First-principles data

When Ni3O8Os2 (space group P1) is calculated with r²SCAN+U, the cell volume V (Z = 1) is 134.2 Å³.
When Hg3Mg2STe4 (space group R3m) is calculated with vdW-DF-cx, the unit cell volume (hexagonal axes, 30 atoms) is 960.1 Å³ and the volume per atom is 32.00 Å³.
When Al2AsGa2Sb3 (space group P-4m2) is calculated with MACE-MPA-0 (machine-learned potential), the unit-cell volume is 226.2 Å³ and the number of atoms in the cell is 8.
When ordered Al0.125Ga0.875B2 (space group P6/mmm) is calculated with PBEsol, the cell volume V is 220.5 Å³, the number of atoms in the cell is 24 and the volume per atom is 9.188 Å³.
We ran r2SCAN on HgSeTeZn (space group Cm) and found that its cell volume V is 463.2 Å³ and its number of formula units Z is 4.
We ran LDA on Ba2GeSe6Si (space group C2) and found that its cell volume is 542.2 Å³ and its number of formula units Z is 2.
When Ga4AlP2As3 (space group I-4m2) is calculated with PBEsol, the volume of the conventional unit cell (20 atoms) is 432.8 Å³.
We ran r2SCAN on O7Pt2Sc2 (space group C2/c) and found that its volume of the conventional unit cell (44 atoms) is 543.0 Å³.
When MgMoSe4 (space group P2/c) is calculated with PET-OMAD-S (machine-learned potential), the volume of the conventional unit cell (12 atoms) is 272.8 Å³.
We ran r2SCAN on KBaNb2O6 (space group P4/mmm) and found that its unit cell volume is 132.9 Å³ and its number of atoms in the cell is 10.
We ran PBE on Al4NbTi (space group Amm2) and found that its unit-cell volume (12 atoms) is 196.6 Å³.
When rock-salt BaO is calculated with PET-MAD (a learned potential that was trained on r²SCAN), at its own relaxed structure and not DFT's, the conventional cell volume is 170.1 Å³, the number of atoms in the cell is 8 and the volume per atom is 21.26 Å³.
When AuInNiPd (space group P-1) is calculated with r2SCAN, the unit cell volume (Z = 1) is 62.20 Å³.
When F20O4Te4Xe (space group P-1) is calculated with r²SCAN+rVV10, the unit-cell volume (Z = 1) is 415.0 Å³.
We ran LDA on CaGeTe2 (space group R-3m) and found that its unit-cell volume (hexagonal axes, Z = 3) is 334.4 Å³.
We ran PBEsol on MoW2 (space group Fmmm) and found that its cell volume (12 atoms) is 187.1 Å³.